Calculations on Hf<sub>6</sub>IrGa<sub>2</sub> (P-62m) with r2SCAN meta-GGA yield a ratio of absorption cross-section to particle volume for a small sphere suspended in water at wavelengths of 400 to 700 nm of 14 μm²/μm³ and a ratio of absorption cross-section to particle volume for a small sphere suspended in water at wavelengths of 700 to 1350 nm of 5.7 μm²/μm³.

Calculations on Li<sub>8</sub>HgAl<sub>2</sub> (R-3m) with r2SCAN meta-GGA yield a ratio of absorption cross-section to particle volume for a small sphere suspended in water at wavelengths of 400 to 700 nm of 36 μm²/μm³ and a ratio of absorption cross-section to particle volume for a small sphere suspended in water at wavelengths of 700 to 1350 nm of 2.7 μm²/μm³.

With r2SCAN meta-GGA, we obtain for Zr<sub>6</sub>OS (R-3) a ratio of absorption cross-section to particle volume for a small sphere suspended in water at wavelengths of 400 to 700 nm of 13 μm²/μm³ and a ratio of absorption cross-section to particle volume for a small sphere suspended in water at wavelengths of 700 to 1350 nm of 4.6 μm²/μm³.

With r2SCAN meta-GGA, we obtain for BaZn<sub>2</sub>Al<sub>6</sub> (P4/mmm) a ratio of absorption cross-section to particle volume for a small sphere suspended in water at wavelengths of 400 to 700 nm of 6.4 μm²/μm³ and a ratio of absorption cross-section to particle volume for a small sphere suspended in water at wavelengths of 700 to 1350 nm of 2.1 μm²/μm³.

Calculations on Ca3MgRh8 (R3m) with r2SCAN meta-GGA yield a ratio of absorption cross-section to particle volume for a small sphere suspended in water at wavelengths of 400 to 700 nm of 16 μm²/μm³ and a ratio of absorption cross-section to particle volume for a small sphere suspended in water at wavelengths of 700 to 1350 nm of 2.6 μm²/μm³.

Calculations on Mg14ZnSi (P-6m2) with r2SCAN meta-GGA yield a ratio of absorption cross-section to particle volume for a small sphere suspended in water at wavelengths of 400 to 700 nm of 5.4 μm²/μm³ and a ratio of absorption cross-section to particle volume for a small sphere suspended in water at wavelengths of 700 to 1350 nm of 1.5 μm²/μm³.

With r2SCAN meta-GGA, we obtain for ordered In<sub>0.5</sub>Al<sub>0.5</sub> (P2<sub>1</sub>/m) a ratio of absorption cross-section to particle volume for a small sphere suspended in water at wavelengths of 400 to 700 nm of 2.3 μm²/μm³ and a ratio of absorption cross-section to particle volume for a small sphere suspended in water at wavelengths of 700 to 1350 nm of 0.85 μm²/μm³.